First-principles data

- K3Pd4Rb5S4Se4 [P1]: MACE-MPA-0+D3(BJ) (machine-learned potential) volume of the unit cell 528.7 Å³, number of atoms in the cell 20
- Pt3Sc2Si2 [Pbam]: DFT (PBE) volume of the unit cell 228.1 Å³, number of atoms in the cell 14